| formula | symmetry | case | measured | method | remark | result |
|---|---|---|---|---|---|---|
| cubic SrGe<sub>2</sub>S<sub>5</sub> | Fd-3m, #227 | - | - | r2SCAN+rVV10 | - | distance to the next valence band 0.00 eV |
| tetragonal ZnRhRuTi | P4mm, #99 | (110) surface, 6.5-Å-thick slab | - | r²SCAN | - | density of states within about 0.2 eV of the Fermi level 0.677 states/eV per atom |
| CrNi4 | I4/m | - | - | PET-OMat-S (machine-learned potential) | - | bulk modulus 207 GPa |
| KPSeS2 | Immm | - | - | r2SCAN+rVV10 | - | calculated least direct gap 1.56 eV |
| monoclinic Bi<sub>4</sub>Sb<sub>2</sub>S<sub>9</sub> | C2/c, #15 | - | - | r2SCAN+rVV10 | - | highest phonon frequency 320 cm-1; highest longitudinal phonon frequency at gamma 315 cm-1 |
| monoclinic MnLiI<sub>4</sub> | P2/m, #10 | - | - | HSE | - | calculated gap of one spin 3.17 eV |
| YFeRhGe2 | I-4m2 | - | - | r²SCAN | - | elastic constant (C11) 185 GPa; elastic constant (C12) 93.5 GPa; elastic constant (C13) 99.3 GPa; elastic constant (C33) 189 GPa; elastic constant (C44) 57.8 GPa; elastic constant (C66) 40.6 GPa |
| hexagonal CsCaCO<sub>3</sub>F | P-62m, #189 | holes | - | HSE06+SOC | The holes are so heavy that they may hop rather than move in bands, which the calculation assumes | Seebeck coefficient at 600 K (doping 1e+18 per cm³) 727 μV/K; Seebeck coefficient at 600 K (doping 1e+19 per cm³) 529 μV/K; Seebeck coefficient at 600 K (doping 1e+20 per cm³) 330 μV/K; Seebeck coefficient at 600 K (doping 1e+21 per cm³) 122 μV/K |
| Pt<sub>3</sub>Ge<sub>2</sub>(101) [Pnma] on Nb<sub>5</sub>Te<sub>4</sub>(110) [I4/m] | - | - | - | r2SCAN+rVV10 | - | work of separation 1.16 J/m²; shortest distance across 2.56 Å; contact potential 1.12 eV |
| cubic AlN (aluminium nitride) | Pa-3, #205 | - | AlN (P63mc): formation enthalpy = -318 kJ/mol (298.15 K) | r²SCAN | - | formation energy -1.17 eV per atom |
| rock-salt VC | Fm-3m | - | - | r2SCAN-L | - | density of states within about 0.4 eV of the Fermi level 0.587 states/eV per atom |
| monoclinic Bi<sub>7</sub>Ag<sub>3</sub>S<sub>12</sub> | C2/m, #12 | - | - | HSE | - | calculated least direct gap 1.18 eV; calculated band gap with spin-orbit coupling 0.64 eV; calculated least direct gap with spin-orbit coupling 0.64 eV |
| KNiIrBr6 | P312 | - | - | r2SCAN+U+rVV10 shifted to the HSE06 gap | - | onset of direct absorption at 1 per μm 3.25 eV; calculated onset above band gap 0.12 eV; onset of direct absorption at 10 per μm 3.57 eV; direct absorption at 589 nm 0.00 per μm; efficiency of an ideal solar cell 0.5 μm thick by direct absorption 2.4 % |
| tetragonal Au<sub>4</sub>Pd<sub>4</sub>Mn | I4/mmm, #139 | - | - | r²SCAN | - | mean interband ε2 from 800 to 2500 nm 21 |
| rhombohedral Al<sub>6</sub>Nb | R-3, #148 | - | - | r²SCAN | - | density 3.73 g/cm³; energy above competing phases 162 meV/atom; cohesive energy 4.11 eV/atom; states at Fermi level 0.55 per eV per atom |
| orthorhombic TiBaSeS<sub>2</sub> | C222<sub>1</sub>, #20 | - | - | r²SCAN | - | field gradient Vzz (Ba) 4.72 ×10²¹ V/m²; field gradient's asymmetry (Ba) 0.42; quadrupole coupling size (Ba) 26.9 MHz; highest NQR line (Ba) 13.9 MHz; field gradient Vzz (Ti) -3.41 ×10²¹ V/m²; field gradient's asymmetry (Ti) 0.61 |
| wurtsalt ZrZnN<sub>2</sub> | - | Zr-site vacancy, chemical potentials set by the host's decomposition products | - | r2SCAN with HSE06 band edges | further charges may be stable | formation energy with Fermi level at valence band top (charge +2) 3.48 eV; formation energy with Fermi level at valence band top (charge +1) 5.14 eV; formation energy with Fermi level at valence band top (charge 0) 6.55 eV; formation energy with Fermi level at valence band top (charge -4) 10.76 eV |
| tetragonal Pd<sub>2</sub>FeTi | P4/mmm, #123 | - | - | r²SCAN | - | colour CIELAB (L*) 83; colour CIELAB (a*) -1; colour CIELAB (b*) -1; colour CIELAB (C*) 2 |
| cubic InLaFr<sub>2</sub>Br<sub>6</sub> | Fm-3m, #225 | - | - | r2SCAN+rVV10 | - | distance to the next valence band 2.07 eV |
| triclinic (C<sub>4</sub>H<sub>4</sub>N<sub>2</sub>)(C<sub>6</sub>H<sub>2</sub>O<sub>4</sub>Cl<sub>2</sub>) | P-1, #2 | - | - | r2SCAN+rVV10 | - | electrons per atom (filled shells, N 2p) 3.3; band centre from the valence band top (filled shells, N 2p) -4.58 eV; electrons per atom (filled shells, Cl 3p) 5.0; band centre from the valence band top (filled shells, Cl 3p) -3.42 eV |
| orthorhombic Ba<sub>5</sub>Se<sub>4</sub>S | Immm, #71 | Se-site Br, 4j site at (0.5, 0, 0.3), most favorable growth conditions for the defect | - | r2SCAN+rVV10 with HSE06 band edges | - | formation energy with Fermi level at valence band top (charge +1) -2.65 eV; formation energy with Fermi level at valence band top (charge 0) 0.15 eV |
| orthorhombic IrCa<sub>7</sub>N<sub>6</sub> | Ibam, #72 | - | - | r²SCAN | - | sizes of spin moments (with spin-orbit coupling, Ir) 0.76 μB |
| orthorhombic CdZn<sub>4</sub>Lu<sub>6</sub>Si | Cmmm, #65 | - | - | GGA-PBEsol | - | elastic Debye temperature 246.2 K |
| CoCr<sub>2</sub>O<sub>4</sub>(100) [Fd-3m]/MgO(100) [Fm-3m] heterojunction | - | - | - | r2SCAN+rVV10 with HSE06 band edges | - | valence offset (film less substrate) 0.246 eV; conduction offset (film less substrate) -2.59 eV |
| triclinic C<sub>2</sub>H<sub>7</sub>N<sub>11</sub> | P-1, #2 | - | - | r2SCAN+rVV10 | - | energy above hull 270 meV/atom; cohesive energy 4.16 eV/atom; density 1.62 g/cm³ |
| tetragonal InAgMg<sub>2</sub> | P4/mmm, #123 | - | - | r²SCAN | - | width of hyperbolic range 0.00 eV; mean interband ε2 from 800 to 2500 nm 52 |
| rhombohedral Zr<sub>3</sub>Hf<sub>4</sub>ScN<sub>8</sub> | R-3m, #166 | - | - | r²SCAN | - | electrons per atom (filled shells, Sc 3d) 1.6; band centre from the Fermi level (filled shells, Sc 3d) -4.10 eV; electrons per atom (filled shells, Hf 5d) 2.3; band centre from the Fermi level (filled shells, Hf 5d) -4.86 eV; electrons per atom (filled shells, Zr 4d) 2.5; band centre from the Fermi level (filled shells, Zr 4d) -4.18 eV |
| tetragonal Sn<sub>2</sub>Ni<sub>4</sub>Sr | I4/mcm, #140 | - | - | GGA-PBEsol | - | density 7.99 g/cm³; energy above competing phases -12 meV/atom; states at Fermi level 0.67 per eV per atom |
| Ca2PtCu3 | R-3m | - | - | HSE | - | formation energy -0.40 eV per atom |
| tetragonal AuZrHf | I4mm, #107 | - | - | r²SCAN | - | colour CIELAB (L*) 78; colour CIELAB (a*) 1; colour CIELAB (b*) -1; colour CIELAB (C*) 2 |
| monoclinic MnMgP<sub>4</sub>O<sub>12</sub> | C2/c, #15 | - | - | r2SCAN+U | - | electron mass (along [101]) 0.50 m_e; electron mass (along b) 0.53 m_e; electron mass (at 10° from [10−1]) 0.57 m_e |
| monoclinic C<sub>17</sub>H<sub>18</sub>O<sub>4</sub> | Cc, #9 | - | - | r2SCAN+rVV10 | - | mean Bader basin volume (C) 10.0 Å³; mean Bader basin volume (H) 6.4 Å³; mean Bader basin volume (O) 14.8 Å³ |